Simulation summary

AlGaSi₂O₆ (P31m) was studied in r2SCAN meta-GGA, where its unit-cell volume equals 113.7 Å³ and its number of formula units Z equals 1.

LaIr₂Ge₂ (P4/nmm) was studied in r2SCAN meta-GGA, where its volume of the unit cell equals 187.0 Å³, its number of atoms in the cell equals 10 and its volume per atom equals 18.70 Å³.

InGaSe₂ (P6̄m2) was studied in MACE-MPA-0+D3(BJ) (machine-learned potential), where its unit cell volume (8 atoms) equals 216.3 Å³.

Y₅Cu₄Ga (P4/mmm) was studied in DFT (PBEsol), where its volume of the conventional unit cell equals 204.5 Å³, its number of atoms in the cell equals 10 and its volume per atom equals 20.45 Å³.

Mg(N₃)₂ (Fd3̄m) was studied in r2SCAN meta-GGA, where its volume of the unit cell (Z = 8) equals 3119 Å³ and its volume per atom equals 55.69 Å³.

Bi₂O₂Se (I4/mmm) was studied in PBE+D4, where its unit cell volume equals 185.9 Å³, its number of formula units Z equals 2 and its volume per atom equals 18.59 Å³.

Within r2SCAN meta-GGA, Fe₃SiH (Pm3̄m) is found to have a unit cell volume of 48.80 Å³, a number of formula units Z of 1 and a volume per atom of 9.760 Å³.

H2InCl5 (P1) was studied in PBEsol+D3(BJ), where its cell volume equals 174.4 Å³ and its number of formula units Z equals 1.